[r2SCAN+U] CaCoFeF6 [P42nm]: vibrational contribution to the entropy at 50 K = 17.1 J/(mol K), vibrational contribution to the entropy at 100 K = 63.0 J/(mol K), vibrational contribution to the entropy at 200 K = 155.7 J/(mol K), vibrational contribution to the entropy at 298 K = 228.6 J/(mol K), vibrational contribution to the entropy at 600 K = 373.5 J/(mol K), vibrational contribution to the entropy at 1000 K = 485.1 J/(mol K)
[r2SCAN+rVV10] Mg3TeSe2 [Cc]: vibrational contribution to the entropy at 50 K = 29.4 J/(mol K), vibrational contribution to the entropy at 100 K = 75.0 J/(mol K), vibrational contribution to the entropy at 200 K = 151.2 J/(mol K), vibrational contribution to the entropy at 298 K = 204.0 J/(mol K), vibrational contribution to the entropy at 600 K = 304.2 J/(mol K), vibrational contribution to the entropy at 1000 K = 379.8 J/(mol K)
[r2SCAN+rVV10] Rb6OTe2 [P-3m1]: vibrational contribution to the entropy at 50 K = 106.2 J/(mol K), vibrational contribution to the entropy at 100 K = 224.1 J/(mol K), vibrational contribution to the entropy at 200 K = 365.4 J/(mol K), vibrational contribution to the entropy at 298 K = 451.8 J/(mol K), vibrational contribution to the entropy at 600 K = 606.6 J/(mol K), vibrational contribution to the entropy at 1000 K = 720.9 J/(mol K)
[r2SCAN+rVV10] CdS2O3·2H2O [P21/c]: vibrational contribution to the entropy at 50 K = 24 J/(mol K), vibrational contribution to the entropy at 100 K = 67 J/(mol K), vibrational contribution to the entropy at 200 K = 148 J/(mol K), vibrational contribution to the entropy at 298 K = 211 J/(mol K), vibrational contribution to the entropy at 600 K = 354 J/(mol K), vibrational contribution to the entropy at 1000 K = 478 J/(mol K)
[r2SCAN meta-GGA] weberite strontium pyroantimonate (Sr2Sb2O7): vibrational contribution to the entropy at 50 K = 15 J/(mol K), vibrational contribution to the entropy at 100 K = 56 J/(mol K), vibrational contribution to the entropy at 200 K = 146 J/(mol K), vibrational contribution to the entropy at 298 K = 223 J/(mol K), vibrational contribution to the entropy at 600 K = 389 J/(mol K), vibrational contribution to the entropy at 1000 K = 522 J/(mol K)
[r2SCAN meta-GGA] Nb2Ir2GaSb [I-42d]: vibrational contribution to the entropy at 50 K = 14.4 J/(mol K), vibrational contribution to the entropy at 100 K = 58.2 J/(mol K), vibrational contribution to the entropy at 200 K = 136.8 J/(mol K), vibrational contribution to the entropy at 298 K = 191.4 J/(mol K), vibrational contribution to the entropy at 600 K = 292.8 J/(mol K), vibrational contribution to the entropy at 1000 K = 368.4 J/(mol K)
[r2SCAN meta-GGA] BaPt(AsO4)2 [P-3]: vibrational contribution to the entropy at 50 K = 25 J/(mol K), vibrational contribution to the entropy at 100 K = 77 J/(mol K), vibrational contribution to the entropy at 200 K = 174 J/(mol K), vibrational contribution to the entropy at 298 K = 252 J/(mol K), vibrational contribution to the entropy at 600 K = 426 J/(mol K), vibrational contribution to the entropy at 1000 K = 569 J/(mol K)
[r2SCAN meta-GGA] Sn5O2(PO4)2 [P-1]: vibrational contribution to the entropy at 50 K = 60 J/(mol K), vibrational contribution to the entropy at 100 K = 148 J/(mol K), vibrational contribution to the entropy at 200 K = 296 J/(mol K), vibrational contribution to the entropy at 298 K = 410 J/(mol K), vibrational contribution to the entropy at 600 K = 654 J/(mol K), vibrational contribution to the entropy at 1000 K = 858 J/(mol K)
[r2SCAN+rVV10] C24H20BCs (caesium tetraphenylborate) [I-42m]: vibrational contribution to the entropy at 50 K = 64 J/(mol K), vibrational contribution to the entropy at 100 K = 152 J/(mol K), vibrational contribution to the entropy at 200 K = 299 J/(mol K), vibrational contribution to the entropy at 298 K = 428 J/(mol K), vibrational contribution to the entropy at 600 K = 800 J/(mol K), vibrational contribution to the entropy at 1000 K = 1205 J/(mol K)
[r2SCAN meta-GGA] Ba3BP3O12 [Ibca]: vibrational contribution to the entropy at 50 K = 46 J/(mol K), vibrational contribution to the entropy at 100 K = 127 J/(mol K), vibrational contribution to the entropy at 200 K = 266 J/(mol K), vibrational contribution to the entropy at 298 K = 378 J/(mol K), vibrational contribution to the entropy at 600 K = 631 J/(mol K), vibrational contribution to the entropy at 1000 K = 849 J/(mol K)
[r2SCAN+U] Ga2CrMoO6 [C2/c]: vibrational contribution to the entropy at 50 K = 7 J/(mol K), vibrational contribution to the entropy at 100 K = 34 J/(mol K), vibrational contribution to the entropy at 200 K = 103 J/(mol K), vibrational contribution to the entropy at 298 K = 167 J/(mol K), vibrational contribution to the entropy at 600 K = 313 J/(mol K), vibrational contribution to the entropy at 1000 K = 433 J/(mol K)
[r2SCAN meta-GGA] CdCN2 (cadmium carbodiimide) [R-3m]: vibrational contribution to the entropy at 50 K = 8.0 J/(mol K), vibrational contribution to the entropy at 100 K = 25.6 J/(mol K), vibrational contribution to the entropy at 200 K = 58.8 J/(mol K), vibrational contribution to the entropy at 298 K = 84.4 J/(mol K), vibrational contribution to the entropy at 600 K = 138.0 J/(mol K), vibrational contribution to the entropy at 1000 K = 183.2 J/(mol K)
[r2SCAN meta-GGA] Al2CrS4 [P-1]: vibrational contribution to the entropy at 50 K = 11.9 J/(mol K), vibrational contribution to the entropy at 100 K = 43.4 J/(mol K), vibrational contribution to the entropy at 200 K = 114.8 J/(mol K), vibrational contribution to the entropy at 298 K = 171.5 J/(mol K), vibrational contribution to the entropy at 600 K = 284.9 J/(mol K), vibrational contribution to the entropy at 1000 K = 372.4 J/(mol K)
[r2SCAN meta-GGA] TiTc [Pm-3m]: vibrational contribution to the entropy at 50 K = 2.6 J/(mol K), vibrational contribution to the entropy at 100 K = 13.8 J/(mol K), vibrational contribution to the entropy at 200 K = 37.8 J/(mol K), vibrational contribution to the entropy at 298 K = 55.2 J/(mol K), vibrational contribution to the entropy at 600 K = 88.6 J/(mol K), vibrational contribution to the entropy at 1000 K = 113.8 J/(mol K)
[r2SCAN meta-GGA] Mg2ZnF6 [P-3m1]: vibrational contribution to the entropy at 50 K = 9.0 J/(mol K), vibrational contribution to the entropy at 100 K = 39.6 J/(mol K), vibrational contribution to the entropy at 200 K = 117.0 J/(mol K), vibrational contribution to the entropy at 298 K = 184.5 J/(mol K), vibrational contribution to the entropy at 600 K = 325.8 J/(mol K), vibrational contribution to the entropy at 1000 K = 436.5 J/(mol K)
[r2SCAN meta-GGA] InSiP3 [Pnma]: vibrational contribution to the entropy at 50 K = 12.5 J/(mol K), vibrational contribution to the entropy at 100 K = 38.0 J/(mol K), vibrational contribution to the entropy at 200 K = 88.0 J/(mol K), vibrational contribution to the entropy at 298 K = 127.5 J/(mol K), vibrational contribution to the entropy at 600 K = 207.0 J/(mol K), vibrational contribution to the entropy at 1000 K = 269.0 J/(mol K)
[r2SCAN+rVV10] RbUBr6 (rubidium hexabromouranate(V)) [R-3]: vibrational contribution to the entropy at 50 K = 104.0 J/(mol K), vibrational contribution to the entropy at 100 K = 205.6 J/(mol K), vibrational contribution to the entropy at 200 K = 329.6 J/(mol K), vibrational contribution to the entropy at 298 K = 406.4 J/(mol K), vibrational contribution to the entropy at 600 K = 544.0 J/(mol K), vibrational contribution to the entropy at 1000 K = 645.6 J/(mol K)
[r2SCAN meta-GGA] M-type GdTaO4 [C2/c]: vibrational contribution to the entropy at 50 K = 9.0 J/(mol K), vibrational contribution to the entropy at 100 K = 33.0 J/(mol K), vibrational contribution to the entropy at 200 K = 82.8 J/(mol K), vibrational contribution to the entropy at 298 K = 124.2 J/(mol K), vibrational contribution to the entropy at 600 K = 213.6 J/(mol K), vibrational contribution to the entropy at 1000 K = 286.2 J/(mol K)
[r2SCAN meta-GGA] Zr2Pd2InSb [I-42d]: vibrational contribution to the entropy at 50 K = 18.6 J/(mol K), vibrational contribution to the entropy at 100 K = 70.2 J/(mol K), vibrational contribution to the entropy at 200 K = 154.2 J/(mol K), vibrational contribution to the entropy at 298 K = 210.0 J/(mol K), vibrational contribution to the entropy at 600 K = 312.0 J/(mol K), vibrational contribution to the entropy at 1000 K = 388.2 J/(mol K)
[r2SCAN meta-GGA] Cu2MnSiS4 [Pmn21]: vibrational contribution to the entropy at 50 K = 24.8 J/(mol K), vibrational contribution to the entropy at 100 K = 73.6 J/(mol K), vibrational contribution to the entropy at 200 K = 161.6 J/(mol K), vibrational contribution to the entropy at 298 K = 228.0 J/(mol K), vibrational contribution to the entropy at 600 K = 357.6 J/(mol K), vibrational contribution to the entropy at 1000 K = 457.6 J/(mol K)
[r2SCAN meta-GGA] Ca3Cu2Zn2P4 [P-3m1]: vibrational contribution to the entropy at 50 K = 22 J/(mol K), vibrational contribution to the entropy at 100 K = 94 J/(mol K), vibrational contribution to the entropy at 200 K = 229 J/(mol K), vibrational contribution to the entropy at 298 K = 326 J/(mol K), vibrational contribution to the entropy at 600 K = 508 J/(mol K), vibrational contribution to the entropy at 1000 K = 647 J/(mol K)
[r2SCAN meta-GGA] V5S8 (pentavanadium octasulfide) [C2/m]: vibrational contribution to the entropy at 50 K = 13 J/(mol K), vibrational contribution to the entropy at 100 K = 68 J/(mol K), vibrational contribution to the entropy at 200 K = 200 J/(mol K), vibrational contribution to the entropy at 298 K = 307 J/(mol K), vibrational contribution to the entropy at 600 K = 517 J/(mol K), vibrational contribution to the entropy at 1000 K = 680 J/(mol K)
[r2SCAN meta-GGA] InAlP2 [P-4m2]: vibrational contribution to the entropy at 50 K = 10.0 J/(mol K), vibrational contribution to the entropy at 100 K = 30.8 J/(mol K), vibrational contribution to the entropy at 200 K = 71.6 J/(mol K), vibrational contribution to the entropy at 298 K = 103.6 J/(mol K), vibrational contribution to the entropy at 600 K = 168.0 J/(mol K), vibrational contribution to the entropy at 1000 K = 217.6 J/(mol K)
[r2SCAN meta-GGA] BaSrSn [Pnma]: vibrational contribution to the entropy at 50 K = 35.4 J/(mol K), vibrational contribution to the entropy at 100 K = 76.2 J/(mol K), vibrational contribution to the entropy at 200 K = 124.8 J/(mol K), vibrational contribution to the entropy at 298 K = 153.9 J/(mol K), vibrational contribution to the entropy at 600 K = 205.8 J/(mol K), vibrational contribution to the entropy at 1000 K = 243.9 J/(mol K)